First-principles data

trigonal Al$_3$GaAs$_4$ [P3m1] by GFN1-xTB (tight binding) => conventional cell volume 177.8 Å³, number of atoms in the cell 8
rhombohedral Al$_4$InAsSb$_4$ [R3m] by GGA-PBEsol => conventional cell volume (hexagonal axes, 30 atoms) 868.2 Å³, volume per atom 28.94 Å³
monoclinic Ti$_2$BiNaO$_2$F$_8$ [C2] by r2SCANh => conventional cell volume 397.6 Å³, number of formula units Z 2
Y2Cr2In [Cmmm] by GGA-PBEsol => conventional cell volume 208.7 Å³, number of formula units Z 2, volume per atom 20.87 Å³
monoclinic RhY$_6$Se$_5$ [C2/m] by r²SCAN => conventional cell volume (Z = 2) 585.1 Å³
tetragonal AlNiRuNb [I$\bar{4}$m2] by PET-OMat-S (machine-learned potential) => conventional cell volume 114.4 Å³, number of atoms in the cell 8, volume per atom 14.29 Å³
rocksalt hafnium nitride by PET-OMat (a learned potential that was trained on PBE), at its own relaxed structure and not DFT's => conventional cell volume 93.20 Å³, number of formula units Z 4
tetragonal NbHf$_2$Te$_2$ [I4/mmm] by optB86b-vdW => conventional cell volume (Z = 2) 237.5 Å³
cubic In$_3$La [Pm$\bar{3}$m] by PBE+D3 => conventional cell volume (Z = 1) 107.3 Å³, volume per atom 26.84 Å³
cubic Tl$_3$Eu [Pm$\bar{3}$m] by r²SCAN => conventional cell volume (Z = 1) 114.2 Å³, volume per atom 28.54 Å³
Ca2Rh4SbAs3 [P-4m2] by r²SCAN => conventional cell volume 186.4 Å³, number of formula units Z 1
monoclinic Ce$_4$N$_2$Se$_3$ [C2/c] by SevenNet-0 (machine-learned potential) => conventional cell volume (36 atoms) 845.9 Å³
cubic PbMgLi$_2$ [Fm$\bar{3}$m] by GGA-PBEsol => conventional cell volume 305.5 Å³, number of formula units Z 4, volume per atom 19.10 Å³
orthorhombic ZnTi$_3$B$_4$ [Pmmm] by r²SCAN => conventional cell volume (Z = 1) 80.96 Å³
tetragonal MoGeSi [P4/nmm] by r²SCAN => conventional cell volume (Z = 2) 89.94 Å³
TbSc2NiC4 [C2/m] by GGA-PBE => conventional cell volume 387.5 Å³, number of formula units Z 4
tetragonal LiPd$_8$ [I4/mmm] by HSE03 => conventional cell volume 263.5 Å³, number of atoms in the cell 18
Ba2LaW2N6 [I4/mmm] by r²SCAN => conventional cell volume 347.6 Å³, number of atoms in the cell 22
SrCaO2 [R-3m] by rigid-ion Morse (force field) => conventional cell volume (hexagonal axes) 182.4 Å³, number of formula units Z 3
cubic ruthenium dioxide (RuO$_2$) [Pa$\bar{3}$] by GGA-PBEsol => conventional cell volume (Z = 4) 111.4 Å³
tetragonal In$_4$AuCu [P4/mmm] by GGA-PBEsol => conventional cell volume (6 atoms) 131.1 Å³
trigonal AgKF$_2$ [P$\bar{3}$m1] by r²SCAN => conventional cell volume (4 atoms) 66.43 Å³, volume per atom 16.61 Å³
ScTi2Ni2 [P4/mbm] by r²SCAN => conventional cell volume (10 atoms) 152.3 Å³
Hg8SeSTe6 [No. 38] by Stillinger-Weber (force field) => conventional cell volume (32 atoms) 1017 Å³, volume per atom 31.77 Å³
Ni3Sn-type Rh$_3$Mo by CHGNet 0.3.0 (machine-learned potential) => conventional cell volume (Z = 2) 115.8 Å³, volume per atom 14.47 Å³
LaIrAs [I41md] by GGA-PBEsol => conventional cell volume 258.7 Å³, number of atoms in the cell 12, volume per atom 21.56 Å³
tetragonal CaCs$_2$SbI [P4/nmm] by optB86b-vdW => conventional cell volume 478.5 Å³, number of atoms in the cell 10, volume per atom 47.85 Å³
NbAg [P4/mmm] by GGA-PBEsol => conventional cell volume (Z = 1) 33.55 Å³
trigonal SnPbMgSe$_3$ [P3m1] by PET-OMAD-S (machine-learned potential) => conventional cell volume (6 atoms) 150.2 Å³
SnSiO4 [P321] by rigid-ion Morse (force field) => conventional cell volume (12 atoms) 243.0 Å³
wurtzite-stannite CZTS by PET-OMAD-S (machine-learned potential) => conventional cell volume 310.3 Å³, number of atoms in the cell 16, volume per atom 19.39 Å³
trigonal RuOsSrO$_6$ [P312] by MACE-MPA-0 (machine-learned potential) => conventional cell volume (Z = 1) 131.3 Å³